Simulation summary

TPSS run on InBNAs [P3m1, no. 156], S-on-N substitution, 25% S doping finished: calculated ε(lowest unoccupied) − ε(highest occupied) = 0.000 eV
r2SCAN0 run on Li₂PdO₂ [Immm, no. 71], N-on-O substitution, 6.25% N doping finished: calculated ε(lowest unoccupied) − ε(highest occupied) = 3.273 eV, total spin moment m_s of the cell = 1 Bohr magnetons, largest on-site spin moment = 0.552 Bohr magnetons
PBEsol run on ordered In₀.₂Ga₀.₈Sb [Cm, no. 8], neutral antisite Ga on the Sb sublattice (site 5 of 5), supercell size: 30 atoms finished: calculated ε(lowest unoccupied) − ε(highest occupied) = 0.000 eV
PBE+rVV10L+U run on CrSiTe₃ [R-3, no. 148], Bi-on-Si substitution, site fraction 1/6 (remark: doubtful: the moment doesn't fit the electron count, so bands are partly filled on this k-mesh) finished: calculated ε(lowest unoccupied) − ε(highest occupied) = 0.000 eV
PBEsol run on ordered GaAs₀.₅Sb₀.₅ [P3m1, no. 156] finished: calculated ε(lowest unoccupied) − ε(highest occupied) = 0.000 eV
HSE03 run on MoSeTe [P-6m2], Cr substituting for Mo (next to 3 Se and 3 Te), 25% Cr (remark: doubtful) finished: calculated ε(lowest unoccupied) − ε(highest occupied) = 0.162 eV
PBEsol run on CuCrHfSe₄ [P2/m, no. 10] finished: calculated ε(lowest unoccupied) − ε(highest occupied) = 0.000 eV